* Y3NbO7 (P-1): DFT (r2SCAN) high-frequency dielectric constant 4.43, ionic dielectric constant 33.2, refractive index 2.10, Δn 0.074, reflectance R (hν < E_g) 0.127, electronic part of the polarisability (α_el) 18.6 Å³ per formula unit
* Y2NiPtO6 (P21/c): hybrid DFT (HSE06) high-frequency dielectric constant 5.07, refractive index 2.25, Δn 0.069, reflectance R (hν < E_g) 0.148, electronic part of the polarisability (α_el) 15.7 Å³ per formula unit
* delafossite silver ferrite (R-3m): hybrid DFT (HSE06) high-frequency dielectric constant 6.12, refractive index 2.47, Δn 0.133, reflectance R (hν < E_g) 0.180, electronic part of the polarisability (α_el) 7.51 Å³ per formula unit
* La2N2S (C2/c): hybrid DFT (HSE06) high-frequency dielectric constant 7.74, refractive index 2.78, Δn 0.181, reflectance R (hν < E_g) 0.222, electronic part of the polarisability (α_el) 15.8 Å³ per formula unit
* AgFe(SeO3)2 (Pna21): r²SCAN+U and HSE06 high-frequency dielectric constant 3.97, ionic dielectric constant 6.54, refractive index 1.99, Δn 0.111, reflectance R (hν < E_g) 0.110, electronic part of the polarisability (α_el) 16.8 Å³ per formula unit
* La2Pd2O7 (Fd-3m): DFT (r2SCAN) high-frequency dielectric constant 8.70, ionic dielectric constant 10.4, refractive index 2.95, Δn 0.000, reflectance R (hν < E_g) 0.244, electronic part of the polarisability (α_el) 24.9 Å³ per formula unit
* P2Se2O9 (Cc): hybrid DFT (HSE06) high-frequency dielectric constant 3.78, refractive index 1.95, Δn 0.150, reflectance R (hν < E_g) 0.103, electronic part of the polarisability (α_el) 17.8 Å³ per formula unit
* Y4O4Te3 (Amm2): DFT (r2SCAN) (remark: has imaginary modes) high-frequency dielectric constant 11.3, refractive index 3.36, Δn 2.296, reflectance R (hν < E_g) 0.293, electronic part of the polarisability (α_el) 41.3 Å³ per formula unit, largest ω_LO among the polar modes 515 cm⁻¹
* BaFe4O7 (P63/m): hybrid DFT (HSE06) high-frequency dielectric constant 4.64, refractive index 2.15, Δn 0.032, reflectance R (hν < E_g) 0.134, electronic part of the polarisability (α_el) 20.9 Å³ per formula unit
* barium magnesium fluoride (Cmc21): hybrid DFT (HSE06) high-frequency dielectric constant 2.17, refractive index 1.47, Δn 0.028, reflectance R (hν < E_g) 0.037, electronic part of the polarisability (α_el) 5.82 Å³ per formula unit [experimental value: refractive index 1.4742 (single crystal, at 532 nm, greatest principal value, 298 K)]
* Zn2SnSe4 (I-42m): hybrid DFT (HSE06) high-frequency dielectric constant 6.69, refractive index 2.59, Δn 0.040, reflectance R (hν < E_g) 0.196, electronic part of the polarisability (α_el) 27.6 Å³ per formula unit
* AgMgPt2O6 (Cmmm): hybrid DFT (HSE06) high-frequency dielectric constant 7.06, refractive index 2.66, Δn 0.147, reflectance R (hν < E_g) 0.205, electronic part of the polarisability (α_el) 18.4 Å³ per formula unit
* Co2MnSe4 (Fd-3m): hybrid DFT (HSE06) high-frequency dielectric constant 11.7, refractive index 3.43, Δn 0.000, reflectance R (hν < E_g) 0.300, electronic part of the polarisability (α_el) 24.6 Å³ per formula unit
* Co(VO)2(PO4)2 (P21/c): HSE06, on the structure from r²SCAN+U high-frequency dielectric constant 3.64
* La11Y5O24 (C2): DFT (r2SCAN) high-frequency dielectric constant 3.95, ionic dielectric constant 12.2, refractive index 1.99, Δn 0.003, reflectance R (hν < E_g) 0.109, electronic part of the polarisability (α_el) 81.8 Å³ per formula unit
* PtAsP (P213): hybrid DFT (HSE06) high-frequency dielectric constant 18.4, refractive index 4.29, Δn 0.000, reflectance R (hν < E_g) 0.387, electronic part of the polarisability (α_el) 10.3 Å³ per formula unit
* AgRh2F12 (P-1): PBEsol+U high-frequency dielectric constant 4.44, ionic dielectric constant 1.51, refractive index 2.11, Δn 0.700, reflectance R (hν < E_g) 0.127, electronic part of the polarisability (α_el) 29.3 Å³ per formula unit
* Sr4ScMoO8 (P2/m): hybrid DFT (HSE06) high-frequency dielectric constant 4.10, refractive index 2.03, Δn 0.031, reflectance R (hν < E_g) 0.115, electronic part of the polarisability (α_el) 24.5 Å³ per formula unit
* PbZr3O8 (I-42m): hybrid DFT (HSE06) high-frequency dielectric constant 5.01, refractive index 2.24, Δn 0.132, reflectance R (hν < E_g) 0.146, electronic part of the polarisability (α_el) 19.2 Å³ per formula unit
* Y4Te2SeS4 (C2/m): r²SCAN and r²SCAN+rVV10 high-frequency dielectric constant 6.97, ionic dielectric constant 8.62, refractive index 2.64, Δn 0.164, reflectance R (hν < E_g) 0.203, electronic part of the polarisability (α_el) 46.3 Å³ per formula unit
* PdGeO4 (C2/m): hybrid DFT (HSE06) high-frequency dielectric constant 5.47, refractive index 2.34, Δn 0.902, reflectance R (hν < E_g) 0.161, electronic part of the polarisability (α_el) 9.45 Å³ per formula unit
* BaSr2ZrO5 (Immm): hybrid DFT (HSE06) high-frequency dielectric constant 3.67, refractive index 1.92, Δn 0.023, reflectance R (hν < E_g) 0.099, electronic part of the polarisability (α_el) 16.8 Å³ per formula unit
* RbNa7Co2O6 (C2/m): r²SCAN and HSE06 high-frequency dielectric constant 2.96, ionic dielectric constant 6.61, refractive index 1.72, Δn 0.050, reflectance R (hν < E_g) 0.070, electronic part of the polarisability (α_el) 23.4 Å³ per formula unit
* CdZnSe2 (I-42d): r²SCAN and r²SCAN+rVV10 high-frequency dielectric constant 6.49, ionic dielectric constant 3.24, refractive index 2.55, Δn 0.023, reflectance R (hν < E_g) 0.190, electronic part of the polarisability (α_el) 15.6 Å³ per formula unit
* Mg2Ga2S5 (P-3m1): hybrid DFT (HSE06) high-frequency dielectric constant 5.04, refractive index 2.24, Δn 0.058, reflectance R (hν < E_g) 0.147, electronic part of the polarisability (α_el) 24.6 Å³ per formula unit
* AgAlSi3O8 (P-1): hybrid DFT (HSE06) high-frequency dielectric constant 2.54, refractive index 1.59, Δn 0.022, reflectance R (hν < E_g) 0.052, electronic part of the polarisability (α_el) 13.7 Å³ per formula unit
* manganese niobate (Pbcn), geometry from r2SCAN plus rVV10 nonlocal correlation: hybrid DFT (HSE06) (remark: on the structure from r²SCAN+rVV10) high-frequency dielectric constant 5.02
* SrCuF5 (C2/c): r²SCAN and HSE06 high-frequency dielectric constant 2.60, ionic dielectric constant 3.73, refractive index 1.61, Δn 0.111, reflectance R (hν < E_g) 0.055, electronic part of the polarisability (α_el) 8.88 Å³ per formula unit
* NASICON-type AgHf2(PO4)3: DFT (r2SCAN) high-frequency dielectric constant 2.94, ionic dielectric constant 9.13, refractive index 1.72, Δn 0.036, reflectance R (hν < E_g) 0.069, electronic part of the polarisability (α_el) 24.0 Å³ per formula unit
* SrCa(O2)2 (C2): DFT (r2SCAN) high-frequency dielectric constant 3.14, ionic dielectric constant 5.23, refractive index 1.77, Δn 0.172, reflectance R (hν < E_g) 0.077, electronic part of the polarisability (α_el) 8.25 Å³ per formula unit
* manganese tellurite (Pnma): hybrid DFT (HSE06) high-frequency dielectric constant 4.48, refractive index 2.12, Δn 0.137, reflectance R (hν < E_g) 0.128, electronic part of the polarisability (α_el) 8.43 Å³ per formula unit
* gamma′-gallium selenide: hybrid DFT (HSE06) high-frequency dielectric constant 6.63, refractive index 2.58, Δn 0.319, reflectance R (hν < E_g) 0.194, electronic part of the polarisability (α_el) 7.66 Å³ per formula unit [experimental value: GaSe (phase not stated): electronic permittivity 6.55, refractive index 2.6 (mid-infrared), size of the birefringence 0.373 (single crystal, negative (ne < no))]